ZnMnO2 (zinc manganese oxide) [#33], partner: Pt(111); a learned potential, on a structure that it relaxed and DFT didn't; work of adhesion to Pt(111) by a learned potential, on a structure that it relaxed and DFT didn't 1.57 J/m²
Zn3GeS4 [Pmm2]; DFT (PBEsol) (remark: without LO-TO splitting); top optical phonon 318 cm-1
CuFSeSr [#129], v_F; DD-RSH-CAM; transition level above valence band (+1/0) 2.21 eV; transition level below conduction band (+1/0) 1.23 eV
HfPt7Si2 [I4/mmm]; DFT (r2SCAN) (remark: metallic, and in good metals electrons carry most of the heat); bulk over shear modulus 2.62; longitudinal sound speed 4.61 km/s; transverse sound speed 2.32 km/s; mean sound speed 2.60 km/s; Debye temperature 309 K; minimum lattice thermal conductivity 0.82 W/(m K)
Zr2IrZn [P21/m]; DFT (r2SCAN); elastic constant (C11) 223 GPa; elastic constant (C12) 99.6 GPa; elastic constant (C13) 98.9 GPa; elastic constant (C22) 234 GPa; elastic constant (C23) 122 GPa; elastic constant (C33) 154 GPa
tetragonal ZnSnP2(100) on cubic InP(100), lattice match 2; r2SCAN+rVV10; shortest distance across 2.37 Å
ScZr3N4 (scandium zirconium nitride) [#166]; DFT (r2SCAN); root-mean-square Fermi velocity 8.35 10⁵ m/s; plasma frequency along a 7.20 eV; plasma frequency along b 7.20 eV; plasma frequency along c 5.43 eV
ordered NiGe0.75Si0.25 [#11]; DFT (r2SCAN); electrons per atom (filled shells, Si 3p) 2.8; band centre from the Fermi level (filled shells, Si 3p) -4.39 eV
SrS2O6 [R3]; r2SCAN with spin–orbit coupling; valence spin splitting 0.00 meV; conduction spin splitting 0.00 meV
K6MnSe4 [P63mc]; r2SCAN+rVV10; electron density of states mass 0.39 m_e; effective density of conduction states at 300 K 6.1e+18 per cm³; distance to the next conduction band of its spin 1.07 eV; hole mass 5.2 m_e; hole density of states mass 7.8 m_e; effective density of valence states at 300 K 5.5e+20 per cm³
HoNa2O8PW [#73]; DFT (r2SCAN); volume 14.3 Å³/atom
InTaO4 [Cmmm]; DFT (r2SCAN); distance to the next valence band 0.43 eV
intermetallic Ca2IrZn3 [#166]; DFT (r2SCAN); states at Fermi level with spin-orbit coupling 0.58 per eV per atom; cohesive energy with spin-orbit coupling 2.90 eV/atom
CaB2O2(OH)4 (calcium metaborate dihydrate) [#15]; DFT (r2SCAN); mean on site force constant (Ca) 120 N/m; mean on site force constant (H) 273 N/m; mean on site force constant (B) 525 N/m; mean on site force constant (O) 443 N/m
FeCo3Ni2Zn2N2 [Fmmm]; PET-OMat-S (machine-learned potential); energy of formation -0.14 eV/atom
BaSe2Te [#99], -2% biaxial strain parallel to (001); DFT (PBEsol); lowest optical phonon at the zone centre (negative if imaginary) 35.58 cm⁻¹
MgV6O15 (magnesium vanadium oxide) [#8]; r2SCAN+U; spin polarisation of current 100 %
Pb2SrCaTe4 (lead strontium calcium telluride) [#10]; DFT (r2SCAN); mean electron mass 0.23 m_e
ordered Hf2.5Zr0.5Se4 [#1]; SCAN; density of states within about 0.4 eV of the Fermi level 0.445 states/eV per atom
FeMg7O16Si4 [#2]; r2SCAN+U; net moment 0.14 μB/atom
Ag2CaGeS4 [#23]; DFT (PBEsol); lowest optical phonon at the zone centre (negative if imaginary) 46.68 cm⁻¹
BaSnV2O8 (barium tin vanadium oxide) [#12], conduction-band electrons; r2SCAN with spin–orbit coupling; Seebeck coefficient at 600 K (doping 1e+18 per cm³) -772 μV/K; Seebeck coefficient at 600 K (doping 1e+19 per cm³) -573 μV/K; Seebeck coefficient at 600 K (doping 1e+20 per cm³) -374 μV/K; Seebeck coefficient at 600 K (doping 1e+21 per cm³) -174 μV/K
intermetallic NbFe4Ag [#216]; DFT (r2SCAN); site moments (Nb) -1.15 μB; site moments (Fe) 2.58 μB
2H-tungsten sulfoselenide, temperature: 300; r2SCAN+rVV10; lattice thermal conductivity in its best direction at 300 K by the Boltzmann equation in r2SCAN 87.74 W/(m K); mean lattice thermal conductivity with one isotope of each element at 300 K by the Boltzmann equation in r2SCAN 64.19 W/(m K); share of the heat-carrying phonons' scattering that is by four-phonon collisions at 300 K by the Boltzmann equation in r2SCAN 2.2 %; free path beyond which half of the heat is carried at 300 K by the Boltzmann equation in r2SCAN 225.8 nm; lattice thermal conductivity along a at 300 K by the Boltzmann equation in r2SCAN 87.74 W/(m K); lattice thermal conductivity along b at 300 K by the Boltzmann equation in r2SCAN 87.74 W/(m K)